{"formula": "trigonal Mg2 Pb1 S3", "sg": "P-3m1, #164", "case": "+1% (0001) biaxial strain", "xc": "TASK", "calculated lowest direct band-gap energy E_dir [eV]": 3.301}